Q: What does HSE06+D3 give for monoclinic LiYBr$_4$ (lithium yttrium bromide) (space group No. 10)?
A: The shortest distance from Y to its first shell of neighbours is 2.740 Å and the longest distance from Y to its first shell of neighbours is 2.819 Å.

Task: estimate the r2SCAN+rVV10 result for TaRu(101) [P4/mmm] grown on ScSb(100) [Fm-3m].
Answer: work of separation 2.46 J/m², shortest distance across 2.58 Å and contact potential 0.32 eV

Q: What does r2SCAN+rVV10 give for a (10-10)-oriented surface of hexagonal BaSrAs$_2$ (barium strontium arsenide) (space group No. 189) (Ba termination above 2 As)?
A: The outer atoms move out from slab middle (Ba) is 0.04 Å.

Q: What does r2SCAN+rVV10 give for triclinic C$_{16}$H$_{10}$Cu$_3$N$_7$S$_3$ (space group No. 1)?
A: The bulk modulus is 16 GPa.

Task: estimate the r2SCAN+SOC result for D019 Ti3In (space group P63/mmc).
Answer: density of states within about 0.4 eV of the Fermi level 1.128 states/eV per atom

Task: estimate the MACE-MPA-0 (machine-learned potential) result for V4AuC2S (space group P-6m2).
Answer: bulk modulus 181 GPa

Task: estimate the GGA-PBEsol result for W3MoO12 (space group I4mm).
Answer: volume 13.9 Å³ per atom

Q: What does r2SCAN meta-GGA give for monoclinic Nd$_3$Pd$_5$Sn$_5$ intermetallic (space group No. 12)?
A: The nearest neighbours (Pd–Sn) is 2.68 Å and the nearest neighbours (Nd–Pd) is 2.90 Å.

Task: estimate the r2SCAN meta-GGA result for rhombohedral Ba3 Se1 Si4 (space group No. 161).
Answer: density 3.92 g/cm³, energy above competing phases 63 meV/atom and cohesive energy 4.30 eV/atom

Q: What does r2SCAN meta-GGA give for BaPbTeO6 (space group P312)?
A: The lattice thermal conductivity in its best direction at 300 K by the Boltzmann equation in r2SCAN is 4.42 W/(m K).

Q: What does r2SCAN+rVV10 give for P63/mmc MoSe2(0001) on C2/c BiO2(100)?
A: The work of separation is 0.253 J/m², the shortest distance across is 3.41 Å and the interface dipole is 0.0337 eV.

Task: estimate the HSE06 hybrid DFT result for AgCuCdSiSe4 (space group I-4).
Answer: calculated band gap 1.43 eV